YAgHg2F8 in I422
functional: r2SCAN
net magnetic moment: 0.00 μB/formula unit

FeRh2Pt in I-4m2
functional: PBEsol
net magnetic moment: 3.39 μB/formula unit

LaCeCu2Ge2 in P-6m2
functional: LDA
remark: another spin order may be lower
net magnetic moment: 0.65 μB/formula unit

BaGeF4 in C2/m
functional: r2SCAN+rVV10
net magnetic moment: 0.00 μB/formula unit

Mn2Co3Si in P63/mmc
functional: optB88-vdW
net magnetic moment: 9.99 μB/formula unit

NaNbTe2 in P63/mmc
functional: r2SCAN+rVV10
net magnetic moment: 0.00 μB/formula unit

Na5ZnSiP in R3m
functional: r2SCAN
net magnetic moment: 0.00 μB/formula unit

PbZn6Pd7F42 in R-3
functional: r2SCAN0
remark: the magnetic order is undecided
net magnetic moment: 2.00 μB/formula unit

Pb3CdS4 in R-3m
functional: r2SCAN+rVV10
net magnetic moment: 0.00 μB/formula unit

La2MnTiO6 in Fm-3m
functional: PBE
remark: other calculations of this phase find no net moment
net magnetic moment: 1.00 μB/formula unit

La2PdSiO6 in P21/c
functional: r2SCAN+rVV10
net magnetic moment: 0.00 μB/formula unit

LaMnSiN in P4/nmm
functional: r2SCAN
remark: other calculations of this phase find no net moment
net magnetic moment: 2.08 μB/formula unit